Simulation summary

Compound; Space group; Case; Theory; Remark; Result
P63/mmc Zn(0001) on Pnnm FeSe2(010), fit 2; -; -; r2SCAN+rVV10; this method failed a lab check: work of separation; work of separation 0.703 J/m^2
Mo₅Sb₂Ti; P-4m2, #115; -; SG4; -; E_form -0.2 eV/atom
CaHf₄O₁₂Sr₃; Pm, #6; Ca monovacancy (V_Ca), in the growth regime where the defect forms most readily; r2SCAN with HSE06 band edges; -; "defect formation energy ΔHD,q (q = +2, EF = EV) 2.65 eV; defect formation energy ΔHD,q (q = +1, EF = EV) 2.94 eV; defect formation energy ΔHD,q (q = -1, EF = EV) 4.76 eV; defect formation energy ΔHD,q (q = -2, EF = EV) 5.98 eV"
A-La₂O₃; -; Al–Zr complex (Al_La–Zr_La); HSE06; -; "pairing energy (EF at midgap, energy released on pairing) 0.32 eV; pairing energy (EF at the CBM, energy released on pairing) 0.08 eV"
HgMg₂Se₄Zn; I-42m, #121; -; r2SCAN+rVV10; -; bulk elastic modulus 55 GPa
Cd₂CsIn₁₃LiPt₈; P4/nmm, #129; -; r2SCAN+rVV10; -; "γ (most stable face and termination) 0.15 J/m^2; WF of the most easily formed facet in its most stable termination 1.64 eV"
BaRh2GaSn; I4mm; -; r²SCAN; -; E_form -0.7 eV/atom
RbNaMnCl6; P312; -; r2SCAN+U+rVV10; -; average volume per atom 29 Å³ per atom
BiSb₇Te₁₂(001) slab; C2/m, #12; terminated by 8 Te, with BiSb₇ beneath, from the bulk band edges; r2SCAN+rVV10; -; E_vac − E_VBM 4.7 eV
Br₄Cs₂InK; I4/mmm, #139; -; PET-OMAD-S (machine-learned potential); -; E_form -1.5 eV/atom
TlGaO2; C2; -; r2SCAN+rVV10; -; "mean refractive index change per unit pressure 16.31 10⁻³ per GPa; largest longitudinal-mode acousto-optic figure of merit 40.66 10⁻¹⁵ s³/kg; max. Brillouin FOM (n⁷p²/ρv) 1025.7 10⁻⁹ m² s/kg"
BaTa2Se2S4; Cm; -; r²SCAN; -; calculated energy gap 1.3 eV
Ni₇Ta₆; R-3m, #166; -; EAM (force field); -; frequency of the lowest Γ-point optical mode (negative values denote imaginary frequencies) 51.73 cm^-1
GaGeNi₂; Fm-3m, #225; spin-orbit: if heavy; linear response in r2SCAN; -; electron-phonon coupling constant 0.80
IrO₂; P4₂/mnm, #136; -; r2SCAN+rVV10; -; "shear modulus μ 106 GPa; modulus of elasticity in tension 285 GPa"
Ag₄AuCuNb₂Te₈; I-4m2, #119; -; HSE06; -; "lattice parameter along the a axis 9.146 Å; unit cell dimension c 12.36 Å; ρ_calc 6.097 g/cc; mean nearest-neighbour (NN) spacing 2.675 Å; shortest bond length from Cu to its first coordination sphere 2.597 Å; maximum first-shell Cu–neighbour separation r_max 2.597 Å"
chalcopyrite CdSb₂Si; -; -; r2SCAN+rVV10; -; "K/μ 2.07; longitudinal sound velocity 4.06 km s⁻¹; speed of sound (transverse waves) 2.20 km s⁻¹; average elastic wave velocity vm 2.46 km s⁻¹; Debye temperature 236 K; minimum lattice thermal conductivity 0.49 W/(m·K)"
hexagonal MoS₂ (0001) covered by Pd₃Te₂ (110); -; -; r2SCAN+rVV10; -; "minimum atom–atom distance between film and substrate 2.46 Å; dipole-induced potential shift at the interface 0.154 eV"
La3Cu; Imm2; -; HSE06; -; calculated energy gap 0.0 eV
CaIrPd; Imma, #74; -; r²SCAN; -; calculated fundamental gap including spin–orbit effects 0.00 eV
Si (111) covered by SmSI (0001); -; -; r2SCAN+rVV10; -; minimum atom–atom distance between film and substrate 3.60 Å
BiGeTe₃; P-31m, #162; -; r2SCAN+D4; -; net magnetization 0.0 μB per atom
GaP; -; carriers: holes; PBEsol, with the gap widened to HSE06's; -; "optical dielectric constant ε∞ with the gap opened to match HSE06 9.5; static relative permittivity εr with the bandgap opened to match HSE06 11.5"
RbCd(SCN)3; P21/c; -; r2SCAN shifted to the HSE06 gap; -; "refractive index extrapolated to infinite wavelength 1.83; high-frequency dielectric constant 3.34; real refractive index (589 nm) 1.88; long-wavelength birefringence 0.200; optical birefringence at 589 nm 0.221; Abbe's number 23"
Ca₆O₈Ru; Fm-3m, #225; -; r²SCAN; -; "average on-site IFC (Ca) 151 N/m; average on-site IFC (Ru) 429 N/m; average on-site IFC (O) 148 N/m"
Ba4AuO; P21/m; -; r²SCAN; -; E_form -1.2 eV/atom
Ga(010) on WC-ended W2C(110) (ζ-Fe2N structure); -; -; r2SCAN+rVV10; -; "work of separation 3.00 J/m^2; effective work of adhesion min(W_sep, 2γ_metal) 2.64 J/m^2; equilibrium wetting angle θeq 0 °; metal–substrate distance 1.22 Å"
Ca₂P₂Sr; P-3m1, #164; Ca monovacancy (V_Ca); r2SCAN+rVV10 with HSE06 band edges; -; "number of unpaired electrons in the +4 charge state 0.00; number of unpaired electrons in the +3 charge state 1; number of unpaired electrons in the +2 charge state 0.00; number of unpaired electrons in the -1 charge state 1; number of unpaired electrons in the -2 charge state 0.00"
scheelite-type CsO₄Tc; I4₁/a, #88; -; r²SCAN; -; net magnetization 0.0 μB per atom
Ag₅Ni₂Y₄; P2/m, #10; -; r²SCAN; -; "11 component of the elastic stiffness tensor in Voigt notation 120 GPa; 12 component of the elastic stiffness tensor in Voigt notation 55.1 GPa; 13 component of the elastic stiffness tensor in Voigt notation 62.0 GPa; 22 component of the elastic stiffness tensor in Voigt notation 90.6 GPa; 23 component of the elastic stiffness tensor in Voigt notation 69.7 GPa; 33 component of the elastic stiffness tensor in Voigt notation 94.2 GPa"
AgScSe₃Zn; Cm, #8; -; HSE06; -; calculated lowest direct band-gap energy E_dir 2.279 eV
GaO₇ScSi₂; C2, #5; -; PBEsol; doubtful: the cell and its end members may not have kept one structure; mixing energy relative to Sc₂Si₂O₇ and Ga₂Si₂O₇ in the C2/m structure 5.253 meV/atom